{"formula": "Rb4Ni3F10", "sg": "I4/mmm", "xc": "r2SCAN+U shifted to the HSE06 gap", "onset of direct absorption at 1 per μm [eV]": 6.43, "computed onset above band gap [eV]": 0.32, "onset of direct absorption at 10 per μm [eV]": 6.53, "direct absorption at 589 nm [per μm]": 0.00, "efficiency of an ideal solar cell 0.5 μm thick by direct absorption [%]": 0.0}
{"formula": "C5H5BrClN", "sg": "Pca21", "xc": "r2SCAN+rVV10 shifted to the HSE06 gap", "onset of direct absorption at 1 per μm [eV]": 4.13, "computed onset above band gap [eV]": 0.07, "onset of direct absorption at 10 per μm [eV]": 4.32, "direct absorption at 589 nm [per μm]": 0.00, "efficiency of an ideal solar cell 0.5 μm thick by direct absorption [%]": 0.0}